DFT results

Task: estimate the r²SCAN+rVV10 result for La4BiSeS2 (space group #10).
Answer: absorption of a small sphere in water (400 to 700 nm) 16 μm²/μm³ and absorption of a small sphere in water (700 to 1350 nm) 18 μm²/μm³

Task: estimate the r²SCAN result for NaLiAlTi(PO4)3 (space group #5).
Answer: calculated band gap 3.1 eV